First-principles data

* RbV3O8 [P21/m], (010) surface, ending in VO over O, from the bulk band edges: HSE06 surface EA 5.2 eV
* SrSi4O9 [C2]: r2SCAN+rVV10 conduction-band effective mass 0.60 m0
* tantalum trialuminide (TaAl3) [#139]: r2SCAN calculated bandgap energy 0.0 eV
* P4/nmm BaZrN2(001)/Pnma PrScO3(101) heterostructure: r2SCAN+rVV10 with HSE06 band edges (remark: 4f levels left out) VBM of BaZrN2 relative to PrScO3 2.00 eV, CBM of BaZrN2 relative to PrScO3 -2.08 eV
* Ba2Ca(PO4)2 [#12]: r2SCAN (remark: elastically unstable) second-order elastic constant C11 90.8 GPa, second-order elastic constant C12 48.6 GPa, second-order elastic constant C13 41.9 GPa, second-order elastic constant C22 110 GPa, second-order elastic constant C23 24.0 GPa, second-order elastic constant C33 101 GPa
* amorphous Ni50B38Ta12: r2SCAN (remark: a learned potential made the glass; this method failed its lab check) overall thermal conductivity λ at 300 K 4.70 W/m-K, κel(300 K) 4.08 W/m-K, lattice thermal conductivity κL at 300 K 0.62 W/m-K
* Ag12Ga3Sn [#123], Li substituting for Ga (LiGa) (site 2 of 2), sublattice concentration 1/6: r2SCAN+SOC (remark: doubtful: the k-mesh, or the interpolation on it, may be too coarse) density of states within about 0.4 eV of the Fermi energy 0.323 states/eV per atom
* Ba2RuCuGa6 [#166]: r2SCAN absorption cross section per unit volume of a small sphere in water from 400 to 700 nm 16 μm²/μm³, absorption cross section per unit volume of a small sphere in water from 700 to 1350 nm 5.9 μm²/μm³
* I-42d CuAlTe2(001) on P-42m AgIn5Se8(001): r2SCAN+rVV10 with HSE06 band edges VBM of CuAlTe2 relative to AgIn5Se8 -0.37 eV, CBM of CuAlTe2 relative to AgIn5Se8 0.56 eV
* Sr2Ti7O16 [#148], hole transport: HSE06+SOC largest ratio of power factor to scattering time at 300 K 16 ×10¹⁰ W/(m K² s), largest ratio of power factor to scattering time at 600 K 29 ×10¹⁰ W/(m K² s), largest ratio of power factor to scattering time at 900 K 33 ×10¹⁰ W/(m K² s)
* Mg4Zn2Ga5 [#10]: r2SCAN (remark: metallic, and in good metals electrons carry most of the heat) bulk modulus divided by modulus of rigidity 2.60, longitudinal acoustic velocity 4.29 km s⁻¹, S-wave velocity VS 2.16 km s⁻¹, average acoustic velocity 2.43 km s⁻¹, characteristic Debye temperature Θ 277 K, minimal lattice thermal conductivity (k_min) 0.70 W/m-K
* CsNpI4 [#15]: r2SCAN+U electric field gradient Vzz at Cs -4.30 ×10²¹ V/m², asymmetry parameter of the electric field gradient at Cs 0.17, absolute value of eQV_zz/h at the cesium nucleus 0.356 MHz, highest ν_NQR(Cs) 0.076 MHz
* Cd2BeO3 [#36]: r2SCAN E_above_hull 82 meV per atom, E_coh per atom 4.16 eV atom⁻¹, crystallographic density Dx 6.47 g/cm3
* Fd-3m ZnGa2O4(100)/Pm-3m RbAu(100) stack, fit 2: r2SCAN+rVV10 work of interfacial separation 1.68 J m⁻², minimum interfacial distance 2.17 angstrom, interfacial dipole shift 0.792 eV
* SrCaGe [#62]: r2SCAN shifted to the HSE06 gap zero-frequency electronic refractive index 3.54, high-frequency dielectric constant 12.5, refractive index at 589 nm 4.33, long-wavelength birefringence 0.023, birefringence at 589 nm 0.627, optical absorption edge at 1 μm⁻¹ (direct transitions only) 0.91 eV
* Mg6GeO8 [#225], Li substituting for Mg (LiMg), growth conditions giving the lowest defect formation energy: r2SCAN with HSE06 band edges (remark: further charges may be stable) energy of formation for net charge 0 with the electron chemical potential at the VBM 1.57 eV, energy of formation for net charge -1 with the electron chemical potential at the VBM 3.25 eV